DFT results

Calculations on AuLi (Pmma) with HSE12 yield a cell volume (Z = 2) of 60.89 Å³ and a volume per atom of 15.22 Å³.
Calculations on CuPb3Se2Te2 (Pm) with r2SCAN meta-GGA yield a cell volume (8 atoms) of 246.5 Å³.
With r2SCAN+U, we obtain for Ti24Nb2O53 (C2) a cell volume of 1808 Å³ and a number of formula units Z of 2.
With PET-OMat-S (machine-learned potential), we obtain for Ni2Si (Pnma) a cell volume of 131.4 Å³ and a number of formula units Z of 4.